Simulation summary

hexagonal SnGa₅SrBa₄ [P-6m2]; r2SCAN; shear modulus 24.6 GPa; Young's modulus 59.4 GPa; Poisson ratio 0.21; density 5.49 g/cm³; hydrostatic bulk modulus 34.1 GPa; universal anisotropy index 0.01
monoclinic C₂H₃CuN₄S [P2₁/c]; HSE06; calculated band gap 3.52 eV
CrB2 [R-3m]; SCAN; calculated band gap 0.00 eV [lab value: CrB2 (P6/mmm): band gap = 0 eV (a metal, no gap)]
LaPt7Sb2P2 [I4/mmm]; r2SCAN; colour CIELAB (L*) 79; colour CIELAB (a*) 4; colour CIELAB (b*) -1; colour CIELAB (C*) 4
orthorhombic Sr₃SeS₂ [Immm], negative charge carriers (e⁻); HSE06+SOC; Seebeck coefficient at 900 K (doping 1e+18 per cm³) -633 μV/K; Seebeck coefficient at 900 K (doping 1e+19 per cm³) -435 μV/K; Seebeck coefficient at 900 K (doping 1e+20 per cm³) -242 μV/K; Seebeck coefficient at 900 K (doping 1e+21 per cm³) -85 μV/K
monoclinic InZnCsTe₃ [C2/c], temperature: 300; r2SCAN+rVV10; lattice thermal conductivity along c at 300 K by the Boltzmann equation in r2SCAN 0.26 W/(m K)
rhombohedral Ga₂InBP₄ [R3m], lattice fixed to that of InGa₂BAs₄; PBEsol; lowest optical phonon at the zone centre (negative if imaginary) 55.29 cm⁻¹
orthorhombic ordered In₀.₇₅Al₀.₂₅P₀.₇₅As₀.₂₅ [Amm2], (010) biaxial strain, ε∥ = +2.4%, ε⊥ = 0; r2SCAN+D3(BJ)-ATM; lowest optical phonon at the zone centre (negative if imaginary) 56.91 cm⁻¹
tetragonal RhRu₄ [I4/m]; r2SCAN; density 12.35 g/cm³; mean distance to the nearest neighbour 2.642 Å; lattice constant a 5.996 Å; lattice constant c 3.793 Å; mean distance from the Ru site to its 12 nearest neighbours 2.680 Å
KNbO3 [Amm2], (100) surface, ending in half a plane of KO over NbO2, from the bulk band edges; r2SCAN; surface ionization energy 4.93 eV
monoclinic barium pyroborate [P2₁/c]; r2SCAN; bulk modulus 66 GPa
orthorhombic calcium metatantalate [Pmn2₁]; r2SCANh; formation energy -3.23 eV/atom